cubic K4NaU3O12 [Im-3m, #229] by hybrid DFT (HSE06) → largest absolute integrated magnetization in any O atomic sphere 0.10 Bohr magnetons
monoclinic RbCuTeSe3 [P21/m, #11] by r2SCAN+rVV10 → DOS at E_F with SOC 0.14 per eV per atom
YPtIn2 [Cmcm] by DFT (r2SCAN) → plasma frequency ω_p 3.83 eV, Fermi-surface rms average of v_F 5.90 ×10⁵ m/s, ρ·λ 21.4 ×10⁻¹⁶ Ω m², minimum plasma energy ħω_p 2.99 eV, ω_p,max 4.64 eV, resistivity × MFP along the best axis 14.8 ×10⁻¹⁶ Ω m²
monoclinic Ca2In3Si2 [C2/m, #12] by DFT (r2SCAN) → minimum Si–Si interatomic distance 2.33 Å, minimum In–Si interatomic distance 2.80 Å, minimum Ca–Si interatomic distance 3.07 Å
zinc blende ZnS [F-43m, #216], (Na_{Zn} + Na_{Zn}) complex by hybrid DFT (HSE06) (remark: shallow levels aren't counted) → maximum stable defect charge q 0 e, lowest stable charge state q_min -2 e
hexagonal Gd3AlVS7 [P63, #173] by DFT (r2SCAN) → Curie–Weiss θ -34 K
tetragonal Y2Pd4GaGe3 [P-4m2, #115] by DFT (r2SCAN) (remark: metallic, and in good metals electrons carry most of the heat) → B/G 3.56, longitudinal wave speed c_L 4.63 km/s, transverse wave speed c_T 2.09 km/s, average sound speed v_avg 2.36 km/s, θ_D 267 K, κ_L,min 0.71 W m-1 K-1
orthorhombic Co5Al6(100) [Immm, #71], terminated by Co5Al6 over Co5Al6 by DFT (r2SCAN) → outward displacement of the outermost Al atoms relative to the slab centre 0.04 Å, outward displacement of the outermost Co atoms relative to the slab centre -0.04 Å
RbCeSiS4 [P21] by r2SCAN+rVV10 → separation of the two highest valence bands in the VBM spin channel 0.00 eV, energy distance to the opposite-spin VBM 1.54 eV
cubic La4RhIn12 [Im-3m, #229] by DFT (r2SCAN) → phonon energy at 50% accumulation of the 77 K electrical resistivity 11 meV
ZrNi4Cu [F-43m] by DFT (r2SCAN) → electronic density of states at the Fermi level N(E_F) 0.59 per eV per atom
monoclinic Y5Mo2S12 [C2/m, #12] by DFT-PBEsol (remark: doubtful: a missing or small moment may come from starting with too little spin, or none) → DOS within ~0.4 eV of E_F 0.319 states/eV per atom
triclinic PbC12N4H10Cl2 [P-1, #2] by r2SCAN+rVV10 → calculated minimum direct band gap 2.03 eV, calculated E_gap with SO coupling 1.98 eV
monoclinic In2Te2S(021) [Cc, #9] by DFT (r2SCAN) → surface energy σ 0.4 J m-2
beta-polonium by r2SCAN+rVV10 → electronic density of states at the Fermi level N(E_F) 0.56 per eV per atom
YOF [P21/c], N on O's site by hybrid DFT (HSE06) → trap level E_t − E_v (3+/2+) 0.90 eV, trap depth E_c − E_t (3+/2+) 5.76 eV, trap level E_t − E_v (2+/0) 1.93 eV, trap depth E_c − E_t (2+/0) 4.73 eV, trap level E_t − E_v (0/1-) 2.48 eV, trap depth E_c − E_t (0/1-) 4.18 eV
hexagonal W2MnFe3 [P63/mmc, #194] by DFT (r2SCAN) → magnitude of m_s(Mn) with SOC 2.97 Bohr magnetons, magnitude of m_s(Fe) with SOC 1.76 Bohr magnetons, spin contribution to the total magnetic moment with SOC 2.11 μB per formula unit
B4P2AsSb [P-4m2] by rev-vdW-DF2 → lowest ω_opt(Γ) (< 0 if imaginary) 128.2 1/cm
kiddcreekite (Cu6SnWS8) by HSE06+SOC → n_i(900 K) 5.5e+15 cm⁻³
monoclinic KGdGeS4 [P21, #4], at 300 kelvin by r2SCAN+rVV10 → lattice component of thermal conductivity (κ_l) 1.1 W m-1 K-1, isotope-pure lattice thermal conductivity (LTC) 1.1 W m-1 K-1, lattice thermal conductivity at a crystallite size of 100 nm 0.86 W m-1 K-1, thermal diffusivity of the lattice 0.72 mm²/s, constant-volume heat capacity 1.51 MJ/(m³ K), C_v-weighted anharmonic phonon linewidth as % of frequency 3.0
Y3BiO6 [R-3], electrons by r2SCAN+SOC (remark: The electrons are so heavy that they may hop rather than move in bands, which the calculation assumes) → thermoelectric power (TEP) at room temperature with doping of 1e+18 per cubic centimetre -724 uV/K, thermoelectric power (TEP) at room temperature with doping of 1e+19 per cubic centimetre -526 uV/K, thermoelectric power (TEP) at room temperature with doping of 1e+20 per cubic centimetre -327 uV/K, thermoelectric power (TEP) at room temperature with doping of 1e+21 per cubic centimetre -127 uV/K
tetragonal BaCu2O2 [I41/amd, #141], uniaxial strain ε = +2% along [100] by rigid-ion Morse (force field) → energy relative to the unstrained structure 1.562 meV atom⁻¹, uniaxial stress (tension positive) 1.517 GPa
NbPd2Sn [Fm-3m] by vdW-DF3-opt2 → calculated band gap 0.0 eV
KNiRuBr6 [P312] by r2SCAN+U+rVV10 shifted to the HSE06 gap → n_o(589 nm) 2.22, refractive index n_c at 589 nm 2.04
tetragonal Zr2VSi2 [P4/mbm, #127] by MS-PBEl → V/N 17 Å³ per atom
Cu7Ag [P4/mmm] by DFT (r2SCAN) → mean Cu on-site force constant 107 N/m, mean Ag on-site force constant 150 N/m
amorphous tantalum-oxygen (28.6 at.% Ta and 71.4 at.% O), point defect Pt_{Ta} by hybrid DFT (HSE06) (remark: this method missed its lab check; a learned potential made the glass) → 1σ site-to-site variation in the vertical trap level above E_V, charge state change 0 to -1 0.37 eV, 1σ site-to-site variation in the vertical trap level above E_V, charge state change -1 to 0 0.11 eV, 1σ site-to-site variation in the vertical trap level above E_V, charge state change -2 to -1 0.35 eV, 1σ site-to-site variation in the vertical trap level above E_V, charge state change -2 to -3 0.52 eV, 1σ site-to-site variation in the vertical trap level above E_V, charge state change -3 to -2 0.41 eV, 1σ site-to-site variation in the vertical trap level above E_V, charge state change -4 to -3 0.27 eV
orthorhombic Sr2MgSb2 [Cmc21, #36], point defect Sr_{i} by hybrid DFT (HSE06) → trap level E_t − E_v (2+/1+) 1.28 eV, trap depth E_c − E_t (2+/1+) 0.08 eV, trap level E_t − E_v (1+/0) 1.34 eV, trap depth E_c − E_t (1+/0) 0.02 eV
monoclinic IrAsP [P21/c, #14] by r2SCAN+SOC (remark: The undoped crystal's own electrons and holes change the coefficient by 10 μV/K or more up to 10¹⁸ per cm³ at 900 K, and the second set's often at heavier doping and lower temperature too. Those values hang on the gap, and on giving electrons and holes the same relaxation time. r2SCAN usually makes a gap too narrow. HSE06 gives these bands a gap of 1.30 eV) → intrinsic Seebeck coefficient at 600 K 433 uV/K, intrinsic Seebeck coefficient at 900 K 312 uV/K
hexagonal Ta2Zr2MoP5 [P-6m2, #187] by PET-OMat-S (machine-learned potential) → arithmetic mean of the Voigt and Reuss shear moduli 97.20 GPa, E_VRH 242.2 GPa, elastic stiffness c11 226.9 GPa, elastic stiffness c12 89.78 GPa, elastic stiffness c13 119.9 GPa, elastic stiffness c33 366.2 GPa
n-butane (C4H10) by HSE06+D3 → calculated minimum vertical band gap 8.519 eV, direction-averaged hole mass m_h (harmonic mean) 3.348 m_0
orthorhombic Pb2Al2Si2O9 [Pbcn, #60] by r2SCAN+SOC → SOC-induced valence-band spin splitting 0.00 meV, valence-band spin-splitting coefficient α 0.00 eV Å, conduction-electron spin splitting 0.00 meV, coefficient α of the linear-in-k spin splitting in the conduction band 0.00 eV Å